First-principles data

| Compound | Symmetry | Method | Result |
|---|---|---|---|
| VW2MoSi8 | P2/m | PET-MAD-S 1.6 (machine-learned potential) | conventional cell volume (Z = 1) 157.1 Å³; volume per atom 13.09 Å³ |
| Ba2STe | P4/mmm | AM05 | cell volume 152.1 Å³; number of formula units Z 1; volume per atom 38.03 Å³ |